First-principles data

DFT (r2SCAN) run on TlBa2NbO6 (space group I4/m) finished: volume of the unit cell (Z = 2) = 299.2 Å³
Stillinger-Weber (force field) run on CdZn3S4 (space group P3m1) finished: volume of the unit cell = 335.4 Å³, number of formula units Z = 2, volume per atom = 20.96 Å³